r²SCAN+U run on FeO (space group #15) finished: average linear CTE at 1000 K = 12.7 ×10⁻⁶ K⁻¹
r²SCAN+rVV10 run on hexagonal CdS(10-10)/Ba3In2O6(001) stack finished: work of separation = 0.75 J m⁻², closest atomic contact across the interface = 2.20 Å, interface dipole barrier = 1.87 eV
PBE0 run on cubic Nb3Sn finished: net magnetization = 0.00 μ_B/atom
DFT-HSE06 run on amorphous Ga2O3, interstitial N, mean over sites (remark: this method missed its lab check; a learned potential made the glass; often inside a band) finished: vertical (Franck–Condon) +1 → 0 transition level above the VBM = 4.00 eV, vertical defect level below Ec, charge state +1 to 0 = -0.26 eV, vertical (Franck–Condon) 0 → -1 transition level above the VBM = 4.71 eV, vertical defect level below Ec, charge state 0 to -1 = -0.95 eV, vertical (Franck–Condon) -2 → -3 transition level above the VBM = 4.27 eV, vertical defect level below Ec, charge state -2 to -3 = -0.52 eV
DFT-r2SCAN run on CsEr2Cu3Se5 (space group #63) finished: principal EFG component Vzz at the Cs site = 8.44 ×10²¹ V/m², cesium electric field gradient (EFG) asymmetry parameter = 0.56, magnitude of the Cs quadrupole coupling constant = 0.700 MHz, highest nuclear quadrupole resonance frequency of cesium = 0.145 MHz
r²SCAN+rVV10 run on C20H17NO (space group P-1) finished: mean Bader charge on carbon atoms = 0.08 e, mean Bader charge on hydrogen atoms = 0.05 e, mean Bader charge on oxygen atoms = -1.19 e, mean Bader charge on nitrogen atoms = -1.29 e
r²SCAN+rVV10 run on Y4GaSbTe2 (space group #10) finished: perceptual lightness L* = 64, a* = 1, CIELAB yellow-blue coordinate b* = -1, CIELAB chroma C* = 1
DFT-r2SCAN run on KLu2CuS4 (space group Cmcm) finished: mean Bader atomic volume of potassium = 19.2 Å^3, mean Bader atomic volume of lutetium = 13.8 Å^3, mean Bader atomic volume of copper = 13.0 Å^3, mean Bader atomic volume of sulfur = 28.3 Å^3